Computed values

Sc2InGaO6 (space group P-3m1), -3% uniaxial strain along [0001], other dimensions held; HSE (remark: without LO-TO splitting); ω_max(Γ) 703 1/cm